monoclinic WTeSe (C2/m) by r2SCAN+rVV10 → layer work function 4.71 eV, layer thickness between outermost nuclei 3.74 Å, layer strain when freed -0.2 %, layer spacing in the crystal 6.86 Å, shortest contact between layers 3.77 Å